Simulation summary

Within r²SCAN + SOC, Heusler Co<sub>2</sub>MnSn is found to have a Co orbital moment for magnetization along the a axis of 0.028 μB and a Mn orbital moment for magnetization along the a axis of 0.014 μB.
UN (space group R-3m) was studied in HSE06, where its calculated VBM–CBM gap equals 0.00 eV. Measurements on UN (Fm-3m) find a band gap of 0 eV (a metal, no gap).
Ca<sub>4</sub>P<sub>2</sub>O (001) deposited on hexagonal BN (0001) was studied in r²SCAN+rVV10, where its interfacial work of separation equals 0.34 J/m^2, its shortest nearest-neighbor distance across the interface equals 3.07 Å and its interfacial dipole energy equals 0.54 eV.
Te at the Sb position (TeSb) in schafarzikite-type ZnSb<sub>2</sub>O<sub>4</sub> (growth conditions giving the lowest defect formation energy) was studied in r²SCAN with HSE06 band edges (remark: further charges may be stable), where its formation energy (charge +1, Fermi level at VBM) equals -0.70 eV, its formation energy (charge 0, Fermi level at VBM) equals 2.01 eV, its formation energy (charge -1, Fermi level at VBM) equals 4.73 eV, its formation energy (charge -2, Fermi level at VBM) equals 8.13 eV and its formation energy (charge -3, Fermi level at VBM) equals 10.87 eV.
Within r²SCAN + SOC, LiTl<sub>2</sub>TaS<sub>4</sub> (space group C2) is found to have a spin splitting of the valence band of 0.00 meV, a valence-band spin-splitting constant of 0.05 eV Å and a conduction-band spin splitting of 93 meV.
CuGaSn (space group R-3m) was studied in r2SCAN, where its V<sub>zz</sub>(Cu) equals 0.25 ×10²¹ V/m², its asymmetry parameter of the electric field gradient at Cu equals 0.00, its magnitude of C<sub>Q</sub>(Cu) equals 1.31 MHz, its highest ν<sub>NQR</sub>(Cu) equals 0.656 MHz, its V<sub>zz</sub>(Ga) equals -1.90 ×10²¹ V/m² and its asymmetry parameter of the electric field gradient at Ga equals 0.00.
Within r²SCAN+rVV10, SiO<sub>2</sub>-CaO glass (molar ratio 80:20) (remark: a learned potential made the glass) is found to have an electronic dielectric constant of 2.33 and a static dielectric constant (electronic + ionic) of 5.47.
Within r2SCAN, SrMg<sub>3</sub>Cu (space group Pm-3m) is found to have a magnetization M of 0.13 μ_B/atom.
Al at the Ge position (AlGe) in GeSe<sub>2</sub> (space group Fdd2) (at (0, 0, 0) on Wyckoff site 8a, growth optimized to form this defect) was studied in r²SCAN+rVV10 with HSE06 band edges (remark: further charges may be stable), where its defect formation energy at mid-gap equals 0.32 eV.
Ni4VSi3 (space group Cmm2) was studied in HSE06, where its average volume per atom equals 11.3 A^3/atom.
K4SnSiS6 (space group P1) was studied in r²SCAN+rVV10, where its mean Bader atomic volume of potassium equals 21.9 Å3, its mean Bader atomic volume of tin equals 18.8 Å3, its mean Bader atomic volume of silicon equals 6.0 Å3 and its mean Bader atomic volume of sulfur equals 37.2 Å3.
Within r²SCAN shifted to the HSE06 gap, AgIrS<sub>2</sub> (space group P2<sub>1</sub>/m) is found to have a calculated energy difference ΔE (absorption onset minus band gap) of 0.30 eV, an optical absorption edge at 10 μm⁻¹ (direct transitions only) of 2.33 eV, a coefficient of direct absorption for 589 nm light of 1.3 per μm and a theoretical maximum power conversion efficiency of a 0.5 μm thick solar cell from direct absorption of 17.0 %.
C26H22Cl2IrN6 (space group P-1) was studied in r²SCAN+rVV10 shifted to the HSE06 gap, where its calculated energy difference ΔE (absorption onset minus band gap) equals 0.34 eV, its optical absorption edge at 10 μm⁻¹ (direct transitions only) equals 1.25 eV, its coefficient of direct absorption for 589 nm light equals 1.4 per μm and its theoretical maximum power conversion efficiency of a 0.5 μm thick solar cell from direct absorption equals 14.2 %.
Ba<sub>2</sub>MnF<sub>6</sub> (space group I4/mmm) was studied in r²SCAN+U, where its nearest-neighbour bond length d(Mn–F) equals 2.05 Å and its nearest-neighbour bond length d(Ba–F) equals 2.60 Å.
Within r²SCAN+rVV10, Ag2Hg2I3 (space group C2/m) is found to have a 4d orbital population per Ag atom (occupied states) of 9.9, a centroid of the occupied Ag 4d PDOS (E<sub>F</sub> = 0) of -3.82 eV, a 5d orbital population per Hg atom (occupied states) of 10, a centroid of the occupied Hg 5d PDOS (E<sub>F</sub> = 0) of -6.51 eV, a 5p orbital population per I atom (occupied states) of 5.5 and a centroid of the occupied I 5p PDOS (E<sub>F</sub> = 0) of -2.66 eV.
Within PBEsol, Zr<sub>2</sub>Ti<sub>3</sub>Ge<sub>4</sub> (space group P2<sub>1</sub>/c) (under 8 GPa pressure) is found to have a density of states within about 0.4 eV of the Fermi energy of 0.579 states/eV per atom.